Simulation summary

hybrid DFT (HSE06) predicts that NaFeO2 (P41212) has a theoretical direct band gap of 4.68 eV, a density ρ of 3.29 g/cc and an energy relative to competing phases of 7 meV/atom. When NaFeO2 (phase not stated) is measured, the density is 4.05 g/cm³.

HSE06+SOC gives negative charge carriers (e⁻) in tetragonal Ag2 As1 Cu1 S4 (I4̄) a maximum PF/τ at 300 K of 5.5 ×10¹⁰ W/(m K² s), a maximum PF/τ at 600 K of 16 ×10¹⁰ W/(m K² s) and a maximum PF/τ at 900 K of 27 ×10¹⁰ W/(m K² s).

DFT (r2SCAN) predicts that tetragonal As3 Rh4 Sb1 Sr2 (P4̄m2) has a worst-axis ρ_0λ of 47.6 ×10⁻¹⁶ Ω m² and a spin polarization of the current of 9 %.

MVS predicts that tetragonal Cr1 Gd2 O6 (I4̄2m) (on the lattice of Gd2MoO6) has a magnetic moment per atom of 1.56 Bohr magnetons per atom.

GW (G₀W₀@r2SCAN) gives monoclinic gallium niobate (C2/m) a theoretical direct band gap of 5.94 eV, a Z(VBM) of 0.76, a quasiparticle residue at the bottom of the conduction band of 0.79, a theoretical E_g^SOC of 5.73 eV and a theoretical lowest direct energy gap with spin–orbit effects of 5.94 eV.

DFT (r2SCAN) predicts that tetragonal Pt9 V1 Y2 (P4/mmm) has a modulus of the V atomic spin moment with SO coupling of 1.33 Bohr magnetons.

DFT (r2SCAN) gives tetragonal Nb4 Rh1 Ti4 (I4/mmm) a free-carrier plasma energy without interband screening of 3.89 eV, a minimum unscreened plasma energy over polarizations of 3.04 eV, an energy of the lowest plasmon mode of 10.36 eV, a negative of the ratio of the real to the imaginary part of the permittivity at 633 nm of 0.29, an α_s (opaque sample) of 34 % and a daylight transmittance of a 10 nm film of 18 %.

DFT (r2SCAN) predicts that monoclinic Bi1 S2 Ti1 (P2/c) has an intensity reflection coefficient at 450 nm of 40 %, an intensity reflection coefficient at 550 nm of 42 %, an intensity reflection coefficient at 633 nm of 42 % and an intensity reflection coefficient at 650 nm of 43 %.

DFT (r2SCAN) predicts that tetragonal Co1 Cu3 Y4 (P4/mmm) has a modulus of rigidity of 38.1 GPa, a Young's modulus of 97.4 GPa, a Poisson's ratio (μ) of 0.28, a density ρ of 6.13 g/cc, a bulk modulus (K) of 73.5 GPa and an A_U of 0.00.

r2SCAN+rVV10 with HSE06 band edges predicts that a S_F center in monoclinic C₁₅H₁₃F (Cc) has an acceptor ionization energy (0/-) of 2.42 eV and an E_CBM - E(0/-) of 1.80 eV.

DFT (r2SCAN) gives orthorhombic Au1 Ba1 Mg1 Zn2 (Imm2) a heat of formation of -0.38 eV atom⁻¹.

OFR2 predicts that hcp technetium has a K_0 of 322 GPa. In the lab, Tc (P63/mmc) shows a bulk modulus of 281 GPa.

r2SCAN+rVV10 with HSE06 band edges predicts that Pt(111) deposited on WO₃(010) has a barrier height Φ_Bn of 0.134 eV.

DFT (r2SCAN) predicts that monoclinic As3 Ru2 (C2/m) has an average Bader volume of Ru of 15.4 Å3 and an average Bader volume of As of 17.2 Å3.

hybrid DFT (HSE06) predicts that rhombohedral Ba2 Mn1 O6 Ru1 (R3̄m) has a theoretical E_gap of 1.67 eV.

DFT (r2SCAN) gives tetragonal Al1 Co6 Si1 (P4/mmm) a NN Co–Co separation of 2.40 Å, a shortest Co–Si distance of 2.40 Å and a shortest Co–Al distance of 2.45 Å.